DFT results

When Sr2Lu2O5 (strontium lutetium oxide) (space group Pnma, No. 62) is calculated with DFT (r2SCAN), the volume is 16.3 Å³/atom.